First-principles data

FePtNi3 in Cm, monoclinic
functional: EAM (force field)
unit cell volume: 116.9 Å³
number of atoms in the cell: 10

Gd8Hf2CuSb5 in I422, tetragonal
functional: PBE+U
unit cell volume: 839.4 Å³
number of formula units Z: 2

Mg4Pt3Zn in I4/mmm, tetragonal
functional: r²SCAN
unit cell volume: 253.0 Å³
number of formula units Z: 2
volume per atom: 15.81 Å³

hexagonal close-packed elemental tantalum
functional: GGA-PBEsol
unit cell volume (2 atoms): 36.22 Å³